- Mn4HfSc (space group #216): DFT-r2SCAN interband part of Im ε(ω) at a photon energy of 3 eV 16, interband part of Im ε(ω) at a photon energy of 5 eV 8.5